DFT results

crystal; symmetry; system; method; remark; result; experimental value
Ba10Bi4O3; No. 139; -; r2SCAN+rVV10; -; total magnetic moment per atom 0.0 μB/atom; -
C4H4O4Pb; P21/c; -; r2SCAN+rVV10 shifted to the HSE06 gap; -; "long-wavelength limit of the optical refractive index n∞ 1.81; high-frequency dielectric constant ε∞ 3.26; refractive index at 589 nm 1.84; static electronic birefringence 0.071; birefringence (λ = 589 nm) 0.076; νd 34"; -
KScH2As2O8; No. 15; holes; HSE06+SOC; The holes are so heavy that they may hop rather than move in bands, which the calculation assumes; "Seebeck coefficient at room temperature and a carrier concentration of 1e+18 cm⁻³ 771 μV K⁻¹; Seebeck coefficient at room temperature and a carrier concentration of 1e+19 cm⁻³ 572 μV K⁻¹; Seebeck coefficient at room temperature and a carrier concentration of 1e+20 cm⁻³ 374 μV K⁻¹; Seebeck coefficient at room temperature and a carrier concentration of 1e+21 cm⁻³ 181 μV K⁻¹"; -
TaPtS5; No. 63; -; HSE06+SOC; -; "intrinsic Seebeck coefficient along the a axis at room temperature -2 μV K⁻¹; intrinsic Seebeck coefficient along the a axis at 900 K -4 μV K⁻¹"; -
BaSr2ZrAl2O9; No. 164; -; DFT (PBEsol); -; cell volume per atom 12 Å³ per atom; -
FePdPt; C2/c; -; r2SCAN meta-GGA; -; "EFG tensor eigenvalue Vzz for Fe -1.00 ×10²¹ V/m²; Fe-site field-gradient asymmetry parameter 0.99; EFG tensor eigenvalue Vzz for Pd 2.34 ×10²¹ V/m²; Pd-site field-gradient asymmetry parameter 0.29; absolute value of the nuclear quadrupole coupling constant of palladium 37.4 MHz; highest-frequency Pd NQR line 11.0 MHz"; -
LiTiF5; No. 15; Ga-for-Ti substitution (GaTi); r2SCAN with HSE06 band edges; further charges may be stable; "unpaired-spin count for q = 0 1; unpaired-spin count for q = -1 0.00"; -
Ru2AgP3; Pmn21; -; r2SCAN+rVV10; -; "mass density 7.23 g/cm³; signed distance to the hull of all other phases (positive above) 291 meV atom⁻¹; atomisation energy per atom 4.81 eV per atom; total DOS at the Fermi energy 0.40 per eV per atom"; -
anti-K2NiF4-type Ca4P2O; -; conduction electrons; HSE06+SOC; -; "Seebeck coefficient at room temperature and a carrier concentration of 1e+18 cm⁻³ -368 μV K⁻¹; Seebeck coefficient at room temperature and a carrier concentration of 1e+19 cm⁻³ -180 μV K⁻¹; Seebeck coefficient at room temperature and a carrier concentration of 1e+20 cm⁻³ -55 μV K⁻¹"; -
Ag2GaBO4; No. 82; -; HSE06 hybrid DFT; -; computed band gap Eg 2.1 eV; -
Mg2AgGaSeO3; No. 8; -; HSE06 hybrid DFT; -; conduction-band effective mass 0.23 mₑ; -
Sc5Co2As; No. 140; -; r2SCAN meta-GGA; -; "Co–Co nearest-neighbor distance 2.25 Å; distance between the nearest scandium and cobalt atoms 2.67 Å; distance between the nearest scandium and arsenic atoms 2.87 Å"; -
Ta4Pd3Au; No. 6; (100) biaxial strain, ε = +0.5%; r2SCAN+SOC; -; computed band gap Eg 0.0 eV; -
NiCuSb2(10-11) slab; No. 164; outermost layer Sb, subsurface Cu and, on the other side, outermost layer Ni, subsurface Sb; r2SCAN meta-GGA; -; "avg. surface energy γs 0.95 J m-2; tensile surface stress averaged over both faces and all in-plane directions 0.8 N/m"; -
TiSnSe4; No. 10; -; r2SCAN+rVV10; -; density of states at the Fermi level 0.27 per eV per atom; -
Zr3TiF15; No. 15; -; r2SCAN+U; -; conduction-band effective mass 9.90 mₑ; -
Nb5Cu4Si4; No. 87; -; r2SCAN meta-GGA; -; "average Bader volume per Nb atom 14.9 Å^3; average Bader volume per Cu atom 12.2 Å^3; average Bader volume per Si atom 15.6 Å^3"; -
CoSc2IrO8; No. 65; -; r2SCAN+U; -; "reflectance at a wavelength of 450 nm 31 %; reflectance at a wavelength of 550 nm 34 %; reflectance at a wavelength of 633 nm 38 %; reflectance at a wavelength of 650 nm 38 %"; -
CsMgZn3As3; No. 25; -; r2SCAN meta-GGA; -; lowest ω_opt(Γ) (< 0 if imaginary) 44.29 cm-1; -
BaSn2AsN; No. 2; -; r2SCAN meta-GGA; -; "mass density 4.58 g/cm³; signed distance to the hull of all other phases (positive above) 61 meV atom⁻¹; atomisation energy per atom 3.75 eV per atom; total DOS at the Fermi energy 0.08 per eV per atom"; -
Cr2USe6; No. 12; -; r2SCAN+rVV10; -; "energy cost of exfoliation per unit area (ΔE_exf) 20.6 meV/Å^2; energy per atom required to isolate a layer from the bulk 82 meV atom⁻¹; N(EF) of the monolayer 0.17 per eV per atom; work function W of the 2D sheet 6.03 eV"; -
cesium triborate; No. 19; -; RPBE; -; computed band gap Eg 5.1 eV; optical gap 7.42 eV (absorption edge)
gamma-cesium tin bromide; -; -; HSE06+D3; -; formation energy from the elements -1.3 eV per atom; -
TaWMo; No. 129; -; r2SCAN meta-GGA; -; formation energy from the elements -0.2 eV per atom; -
rock-salt hafnium carbide; No. 225; ε = +1.5% along [110], all other strain components zero; r2SCAN meta-GGA; -; "average nearest-neighbour interatomic distance 2.320 Å; shortest Hf–neighbor distance in the first coordination shell 2.320 Å; distance from hafnium to the furthest atom in its first coordination sphere 2.338 Å"; -
LaHfCuAs3; No. 11; -; r2SCAN meta-GGA; -; "distance between the nearest copper and arsenic atoms 2.43 Å; distance between the nearest hafnium and arsenic atoms 2.70 Å; distance between the nearest lanthanum and arsenic atoms 3.03 Å"; -
CsYCdBr6(11-20) slab; No. 149; 10.7 Å thick; HSE06 hybrid DFT; -; surface energy per unit area 0.1 J m-2; -
NpGe3; No. 221; -; r2SCAN meta-GGA; -; "average QTAIM charge of Np 1.28 e; average QTAIM charge of Ge -0.43 e"; -
CaMgF4; P4/nbm; -; r2SCAN meta-GGA; -; "average Bader volume per Ca atom 11.1 Å^3; average Bader volume per Mg atom 4.9 Å^3; average Bader volume per F atom 14.4 Å^3"; -
Ti7TaC8; No. 225; -; r2SCAN meta-GGA; -; cell volume per atom 10 Å³ per atom; -
AgNa2Cl3; No. 164; -; PBEsol0; -; lowest ω_opt(Γ) (< 0 if imaginary) 67.60 cm-1; -
BiSbTe3; No. 160; T = 300 K; r2SCAN+rVV10; -; "wavenumber below which vibrational modes carry 50% of the heat current 27 cm-1; wavenumber below which vibrational modes carry 90% of the heat current 88 cm-1"; -